{"formula": "Tl2WO6", "sg": "P2/c", "xc": "DFT (r2SCAN)", "density [g cm⁻³]": 9.67, "energy relative to competing phases [meV atom⁻¹]": 32, "atomisation energy per atom [eV atom⁻¹]": 4.67}
{"formula": "hexagonal Cd2 Lu1", "sg": "P6/mmm, hexagonal", "xc": "DFT (r2SCAN)", "ρλ figure of merit along the worst transport axis [×10⁻¹⁶ Ω m²]": 13.2}
{"formula": "cubic Cd1 Hf3 N4", "sg": "Pm-3m, cubic", "xc": "DFT-PBEsol", "ΔE_f [eV atom⁻¹]": -1.29}
{"formula": "rhombohedral Hf3 S8 V1", "sg": "R-3m, rhombohedral", "xc": "rev-vdW-DF2", "remark": "doubtful", "magnetic moment [μB/atom]": 0.08}
{"formula": "rhombohedral Cs2 K2 P2 Zn1", "sg": "R-3m, rhombohedral", "xc": "SevenNet-0 (machine-learned potential)", "lowest zone-centre optic mode frequency (negative when imaginary) [cm^-1]": 38.28}
{"formula": "monoclinic Ba6 F1 O5", "sg": "C2/m, monoclinic", "xc": "DFT (r2SCAN)", "one-dimensional r.m.s. amplitude of vibration of barium atoms at 0 K [Å]": 0.038, "one-dimensional r.m.s. amplitude of vibration of oxygen atoms at 0 K [Å]": 0.070, "one-dimensional r.m.s. amplitude of vibration of fluorine atoms at 0 K [Å]": 0.071}
{"formula": "hexagonal Ca1 Rh2 Zn3", "sg": "P6/mmm, hexagonal", "xc": "DFT (r2SCAN)", "electronic density of states at the Fermi level N(E_F) [per eV per atom]": 0.29}
{"formula": "monoclinic Ba1 F8 Hg1 Na2", "sg": "P2/m, monoclinic", "xc": "DFT (r2SCAN)", "m_e* along b [m_0]": 16, "electron mass parallel to the a-axis [m_0]": 37}
{"formula": "HfZrSnO5", "sg": "P21/c", "xc": "r²SCAN+rVV10", "computed electronic band gap [eV]": 1.11}
{"formula": "orthorhombic Al2 As4 Ba3", "sg": "Pnma, orthorhombic", "xc": "HSEsol, of the electrons alone, at long wavelengths", "n_max − n_min": 0.103, "refractive index": 2.905}
{"formula": "monoclinic C8H16Cl2S2Se", "sg": "C2/c, monoclinic", "xc": "r²SCAN+rVV10", "m*_h,∥c [m_0]": 2.4}
{"formula": "cubic Ag3 As1 Se4", "sg": "P-43m, cubic", "case": "biaxially strained by -0.8% in the (111) plane", "xc": "BLYP", "V/N [Å³ per atom]": 29.5}
{"formula": "tetragonal Fe2 Nb1 Ti3", "sg": "P4/mmm, tetragonal", "xc": "DFT-PBEsol", "ΔE_f [eV atom⁻¹]": -0.29}
{"formula": "cubic Nb1 Ta1 V1 W1", "sg": "F-43m, cubic", "xc": "DFT (r2SCAN)", "Bader partial charge averaged over Ta sites [e]": 0.27, "Bader partial charge averaged over Nb sites [e]": 0.51, "Bader partial charge averaged over V sites [e]": 0.51, "Bader partial charge averaged over W sites [e]": -1.30}
{"formula": "Ba3Sb2O", "sg": "Pbam", "case": "Sb vacancy, site 4h at 0.11 0.98 0.5, in the growth that favours it most", "xc": "r²SCAN+rVV10 with HSE06 band edges", "remark": "further charges may be stable", "charge-state +1 formation energy (E_F at the VB maximum) [eV]": 0.49}
{"formula": "tetragonal Ba2 Bi1 Eu2 O1 Sb1", "sg": "I4mm, tetragonal", "xc": "r²SCAN+rVV10", "m(Eu) [μB]": 6.68, "m(Bi) [μB]": -0.06, "m(Sb) [μB]": -0.06, "m(O) [μB]": -0.08}
{"formula": "rhombohedral Cr8 Fe1 Se16 Zn3", "sg": "R3m, rhombohedral", "xc": "DFT (r2SCAN)", "average volume of zinc atoms by Bader partitioning [Å^3]": 15.0, "average volume of iron atoms by Bader partitioning [Å^3]": 14.8, "average volume of chromium atoms by Bader partitioning [Å^3]": 10.7, "average volume of selenium atoms by Bader partitioning [Å^3]": 27.4}
{"formula": "tetragonal Cu1 In1 Nb1", "sg": "I4mm, tetragonal", "xc": "DFT (r2SCAN)", "CIELAB lightness L*": 74, "CIE a*": 2, "b* (CIELAB color)": -4, "chroma C*": 4}
{"formula": "monoclinic S3 Sn1 Ti1", "sg": "P21/m, monoclinic", "xc": "r²SCAN+rVV10", "abs. cross section per particle volume (small sphere in water, 400–700 nm) [μm²/μm³]": 12, "abs. cross section per particle volume (small sphere in water, 700–1350 nm) [μm²/μm³]": 4.3}
{"formula": "TeSe2", "sg": "R-3m", "case": "interstitial Te", "xc": "DD-RSH-CAM", "remark": "further charges may be stable", "(1+/0) donor level above the valence band [eV]": 0.34, "(1+/0) donor level below the conduction band [eV]": 0.00}
{"formula": "cubic Al1 Cu1 Ni1 Ti1", "sg": "F-43m, cubic", "case": "biaxially strained by +1% in the (001) plane", "xc": "HSE12s", "lowest zone-centre optic mode frequency (negative when imaginary) [cm^-1]": 129.6}
{"formula": "monoclinic C6H3Cl2OTl", "sg": "P21/c, monoclinic", "case": "V_{C} center, 4e site (0.46, 0.19, 0.6), in equilibrium with the decomposition products of the host", "xc": "r²SCAN+rVV10 with HSE06 band edges", "remark": "further charges may be stable", "midgap formation energy [eV]": 0.80}
{"formula": "SrSnO3", "sg": "Imma", "case": "-1% biaxial strain in the (100) plane", "xc": "hybrid DFT (HSE06)", "cell parameter a [Å]": 5.757, "b [Å]": 7.970, "lattice parameter c [Å]": 5.699, "density [g cm⁻³]": 6.460, "nearest-neighbor distance averaged over all atoms [Å]": 2.130, "minimum distance from O to its nearest neighbors [Å]": 2.037, "experiment": "unstrained SrSnO3 (perovskite, Pnma): density = 6.434 g/cm³ (from unit-cell volume)"}
{"formula": "orthorhombic Ag2 Sn1 Te3", "sg": "Imm2, orthorhombic", "xc": "r²SCAN+rVV10", "optical reflectivity R at 450 nm [%]": 33, "optical reflectivity R at 550 nm [%]": 27, "optical reflectivity R at 633 nm [%]": 26, "optical reflectivity R at 650 nm [%]": 27}